r2SCAN meta-GGA run on AsNiO5Rh [No. 15] finished: cell volume V (Z = 4) = 376.0 Å³
HISS run on CaHgSi2Zn [No. 119] finished: cell volume V (Z = 2) = 198.5 Å³, volume per atom = 19.85 Å³
r2SCAN meta-GGA run on ZrCo2B2 [I4/mmm] finished: cell volume V = 102.0 Å³, number of atoms in the cell = 10
r2SCAN meta-GGA run on In4Ga2SbP5 [C2] finished: cell volume V = 1209 Å³, number of formula units Z = 4